Calculated properties

1. KTlPdBr6 (No. 5): r2SCAN+rVV10 energy above the convex hull 83 meV per atom, cohesive energy 2.65 eV/atom, mass per unit volume 4.69 g/cm3, formation energy E_f calculated with spin–orbit coupling (SOC) -0.790 eV/atom